Q: What does the study of doping limits (r2SCAN, against HSE06's band edges) give for FeAsS (P21/c)?
A: The E_F − E_V at the p-type doping limit is 0.19 eV and the n-type doping limit (E_CBM − E_F) is 0.20 eV.

Q: What does r2SCAN meta-GGA give for orthorhombic RhPd5Zn6 (Cmmm, #65)?
A: The nearest-neighbour Rh–Zn distance is 2.59 Å and the nearest-neighbour Pd–Zn distance is 2.61 Å.

Task: estimate the HSE06 + spin-orbit coupling result for anti-Ruddlesden–Popper Ca4Bi2O.
Answer: intrinsic S_aa(600 K) -84 μV/K, intrinsic S_aa(900 K) -38 μV/K, c-axis Seebeck coefficient α_c (undoped, T = 600 K) 443 μV/K and c-axis Seebeck coefficient α_c (undoped, T = 900 K) 320 μV/K

Q: What does r2SCAN meta-GGA give for orthorhombic Pd3Ge2 (Cmcm, #63)?
A: The crystallographic density D_x is 9.75 g/cc, the E_compound − E_competing phases is 40 meV atom⁻¹, the cohesive energy E_c is 4.45 eV atom⁻¹ and the DOS at the Fermi level is 0.29 per eV per atom.

Task: estimate the r2SCAN with HSE06 band edges result for a Li substitutional on Be (Li_{Be}) in tetragonal Ag2BeGeSe4 (I-4, #82) (at the allowed chemical potentials that minimize its formation energy).
Answer: midgap formation energy 0.18 eV

Q: What does r2SCAN + spin-orbit coupling give for Mg2Sn2AsP3 (C2)?
A: The undoped electrical conductivity over relaxation time at 900 K is 0.00028 ×10¹⁸ per Ω m s.

Task: estimate the r2SCAN meta-GGA result for tetragonal BaNbO2N (P4mm, #99).
Answer: single-crystal elastic constant C11 291 GPa, single-crystal elastic constant C12 109 GPa, single-crystal elastic constant C13 82.3 GPa, single-crystal elastic constant C33 75.9 GPa, single-crystal elastic constant C44 79.8 GPa and single-crystal elastic constant C66 106 GPa

Q: What does DFT (PBEsol) give for tetragonal Nb2Rh2TlSb (I-42d, #122)?
A: The single-crystal elastic constant C13 is 129.6 GPa, the single-crystal elastic constant C33 is 250.7 GPa, the single-crystal elastic constant C44 is 62.88 GPa, the Poisson's ratio from the Hill-averaged bulk and shear moduli is 0.337, the longitudinal wave velocity of the polycrystalline aggregate is 4.953 km/s and the transverse wave speed c_T in a polycrystalline solid is 2.454 km/s.

Task: estimate the r2SCAN meta-GGA result for W2Pd4CdAu (R-3m) (2 + 2 superlattice).
Answer: density of states N(E) averaged over approximately E_F ± 0.4 eV 0.710 states/eV per atom

Task: estimate the HSE06 + spin-orbit coupling result for holes in the valence band of triclinic BaSc2(SeO3)4 (P-1, #2).
Answer: Seebeck coefficient (1e+18 cm⁻³ doping, 900 K) 747 μV/K, Seebeck coefficient (1e+19 cm⁻³ doping, 900 K) 549 μV/K, Seebeck coefficient (1e+20 cm⁻³ doping, 900 K) 351 μV/K and Seebeck coefficient (1e+21 cm⁻³ doping, 900 K) 156 μV/K

Task: estimate the r2SCAN+rVV10 result for a tetragonal MgSnP2(211) slab (I-42d, #122).
Answer: surface energy σ 0.99 J/m^2

Task: estimate the r2SCAN+rVV10 result for the P63/mmc BN(0001)/R-3m RbLaO2(0001) interface.
Answer: work of separation 0.188 J/m^2, minimum atom–atom distance between film and substrate 3.35 Å and interface dipole -0.0246 eV